DFT results

| Compound | Space group | System | experimental value | Functional | Remark | Result |
|---|---|---|---|---|---|---|
| Nb2PdAu | Cmmm, No. 65 | - | - | DFT-r2SCAN | - | elastic constant (C11) 358 GPa; elastic constant (C12) 146 GPa; elastic constant (C13) 96.8 GPa; elastic constant (C22) 320 GPa; elastic constant (C23) 149 GPa; elastic constant (C33) 345 GPa |
| Sr2CuGaO3S | P4/nmm, No. 129 | holes | - | HSE06+SOC | - | highest power factor over relaxation time (300 K) 10 ×10¹⁰ W/(m K² s); highest power factor over relaxation time (600 K) 17 ×10¹⁰ W/(m K² s); highest power factor over relaxation time (900 K) 23 ×10¹⁰ W/(m K² s) |
| WRh | Pmma, No. 51 | - | - | DFT-r2SCAN | - | formation energy -0.14 eV/atom |
| YSeS | Immm, No. 71 | - | - | DFT-r2SCAN | - | quadrupole coupling size (S) 2.34 MHz; highest NQR line (S) 1.22 MHz |
| PdSe (100)/SrY2O4 (100) heterointerface | - | - | - | r2SCAN+rVV10 with HSE06 band edges | - | valence offset (film less substrate) 1.21 eV; conduction offset (film less substrate) -3.19 eV |
| Rb3AgMn2Br8 | P-3m1, No. 164 | - | - | r2SCAN+U+rVV10 | - | mean Bader basin volume (Rb) 31.2 Å³; mean Bader basin volume (Ag) 19.4 Å³; mean Bader basin volume (Mn) 14.8 Å³; mean Bader basin volume (Br) 42.2 Å³ |
| Tl2ZnBr3Cl | P21/m, No. 11 | - | - | r2SCAN+rVV10 | - | quadrupole coupling size (Cl) 20.1 MHz; highest NQR line (Cl) 10.1 MHz |
| Ba5Mn5O14 | Ama2 | - | - | r2SCAN+U | - | hole mass (along c) 3.5 m_e; hole mass (along a) 18 m_e; hole mass (along b) 29 m_e |
| MgYCo3Cu | R3m | - | - | DFT (LDA) | doubtful: it includes the strain energy of another functional's geometry | energy of mixing from MgYCu4 and MgYCo4 in the F-43m structure 17.82 meV/atom |
| Sc6Ni5Ir | Cmmm, No. 65 | - | - | DFT-r2SCAN | - | elastic constant (C11) 197 GPa; elastic constant (C12) 83.5 GPa; elastic constant (C13) 97.1 GPa; elastic constant (C22) 195 GPa; elastic constant (C23) 96.8 GPa; elastic constant (C33) 180 GPa |
| Cu2GeO3 | Cc, No. 9 | point defect Al(Ge) | - | r2SCAN, against HSE06's band edges | - | defect's acceptor level, above the valence-band top 0.60 eV; defect's deepest level, from the nearer band edge 0.60 eV; peak of the defect's emission 0.73 eV; defect's classical barrier to capture 0.61 eV |
| LaAgNb2O7 | I-4m2, No. 119 | - | - | DFT-HSE06 | - | theoretical least direct gap 2.63 eV; theoretical band gap with spin-orbit coupling 2.47 eV; theoretical least direct gap with spin-orbit coupling 2.47 eV |
| GdTiGe | I4/mmm | - | - | DFT-r2SCAN | - | colour CIELAB (L*) 74; colour CIELAB (a*) -2; colour CIELAB (b*) 7; colour CIELAB (C*) 8 |
| Mg3Si4O10(O2) | Cc, No. 9 | - | - | DFT-r2SCAN | - | refractive indices for light polarised (at θ = 9° from z and φ = 0° from x) 1.533; refractive indices for light polarised (at θ = 81° from z and φ = 180° from x) 1.571; refractive indices for light polarised (along b) 1.573 |
| bcc SF6 | - | - | - | HSE06+BSE | - | binding energy of the lowest direct exciton 4.786 eV; energy of the lowest bright exciton 6.441 eV; refractive index at 589 nm with excitons 1.385 |
| Ni(10-11) slab | P63/mmc, No. 194 | outermost layer Ni, subsurface Ni and Ni | Ni (fcc, Fm-3m): work function 5.15 eV | DFT-r2SCAN | - | work function 4.74 eV |
| Li3NbO4 (110) with a FeSi (110) overlayer | - | - | - | r2SCAN+rVV10 | - | work of separation 1.30 J/m²; shortest distance across 1.74 Å; interface dipole 2.08 eV |
| HfB2 (0001) with a TiAl3 (001) overlayer, coincidence cell 3 | - | - | - | r2SCAN+rVV10 | - | work of separation 5.40 J/m²; shortest distance across 2.25 Å; contact potential -1.85 eV |
| LaPt2Cu3 | Cmmm, No. 65 | - | - | DFT-r2SCAN | - | bulk modulus 150 GPa |
| NiAl(110) on BP(110) (zinc blende structure) | - | - | - | r2SCAN+rVV10 with HSE06 band edges | - | electron barrier 1.19 eV |
| AgHg2PaI6 | P-3m1, No. 164 | - | - | r2SCAN+rVV10 | - | nearest neighbours (Pa–I) 2.95 Å; nearest neighbours (Ag–I) 3.00 Å; nearest neighbours (Hg–I) 4.09 Å |
| CdBeSe2 | Pna21, No. 33 | point defect Se(i) | - | r2SCAN with HSE06 band edges | - | transition level above valence band (+2/+1) 0.28 eV; transition level below conduction band (+2/+1) 2.53 eV; transition level above valence band (+1/0) 0.52 eV; transition level below conduction band (+1/0) 2.29 eV; transition level above valence band (0/-2) 2.67 eV; transition level below conduction band (0/-2) 0.15 eV |
| Li2Tl2NiF6 | R-3m, No. 166 | - | - | DFT-HSE06 | - | sizes of the largest moments within atomic spheres (Ni) 1.77 μB |
| monoclinic HfO2 | P21/c, No. 14 | W(Hf)–Ca(Hf) | - | DFT-HSE06 | - | net spin moment (charge 0) 0 μB; net spin moment (charge -1) 1 μB; net spin moment (charge -2) 2 μB; net spin moment (charge -3) 3 μB |
| MnFeRhGe | F-43m, No. 216 | - | - | WC | - | volume 12.5 Å³/atom |
| CuTlGeS4 | I-4, No. 82 | - | - | TASK | - | hole mass (harmonic mean over directions) 0.505 m_e |
| La6RhAu2C | P21/c, No. 14 | - | - | DFT-r2SCAN | - | theoretical band gap with spin-orbit coupling 0.00 eV |
| La2BiCuS5 | Pnma, No. 62 | - | - | DFT-r2SCAN | - | electron Frohlich coupling 2.46; electron polaron binding 78 meV; hole Frohlich coupling 1.68; hole polaron binding 53 meV; mean longitudinal polar phonon 31 meV |
| Ti6O (0001) with a Na (110) overlayer, coincidence cell 2 | - | - | - | r2SCAN+rVV10 | - | work of separation 1.37 J/m²; shortest distance across 3.02 Å; contact potential -1.71 eV |
| Ni5Zn2Sn | I4/mmm, No. 139 | - | - | DFT-r2SCAN | - | colour CIELAB (L*) 79; colour CIELAB (a*) 2; colour CIELAB (b*) 12; colour CIELAB (C*) 13 |
| HgZnSn2As4 | I-4, No. 82 | - | - | DFT-PBEsol | - | volume 26.5 Å³/atom |
| scolecite (CaAl2Si3O10·3H2O) | - | - | - | DFT-r2SCAN | - | field gradient Vzz (Ca) 1.55 ×10²¹ V/m²; field gradient's asymmetry (Ca) 0.96; quadrupole coupling size (Ca) 1.53 MHz; highest NQR line (Ca) 0.296 MHz |